DFT results

PBEsol gives HfNb3O8 [R-3m] a volume per atom of 10 Å3/atom.

PBEsol predicts that Ti3MoCo2Si3 [Amm2] has a heat of formation of -0.8 eV/atom.

r²SCAN+rVV10 with HSE06 band edges predicts that Fm-3m Cs2PtCl6(110) grown on P4mm BaTiO3(110) has a valence-band edge of Cs2PtCl6 above that of BaTiO3 of -1.11 eV and a conduction-band edge of Cs2PtCl6 above that of BaTiO3 of -1.24 eV.

LDA predicts that B2NSb [R3m] has a volume per atom of 12 Å3/atom.

r²SCAN+rVV10 predicts that amorphous tantalum magnesium oxide (Ta0.61Mg0.39O1.915) (remark: a learned potential made the glass; this method failed its lab check; its conductivities tend to be low) has a κ_AF(100 K) of 0.378 W/m-K, a κ_AF(150 K) of 0.532 W/m-K, a κ_AF(200 K) of 0.645 W/m-K, a κ_AF(250 K) of 0.725 W/m-K, a κ_AF(400 K) of 0.858 W/m-K and a κ_AF(500 K) of 0.900 W/m-K.

SevenNet-0 (machine-learned potential) gives La4Ni6Au2SiGe7 [No. 121] a bulk elastic modulus of 110 GPa.

r²SCAN predicts that LaMg4Rh2 [No. 136] has a spectral extent of optical hyperbolicity of 0.00 eV and an interband ε_2 averaged over 800–2500 nm of 50.

r²SCAN predicts that Ti3TaGe2C2 [No. 156] has an unscreened intraband plasma energy of 4.79 eV, a minimum unscreened plasma energy over polarizations of 3.53 eV, a lowest-energy plasmon of 20.75 eV, a total solar absorptance of an opaque surface of 45 %, a T_vis of a 10 nm film of 28 % and a spectral extent of optical hyperbolicity of 0.00 eV.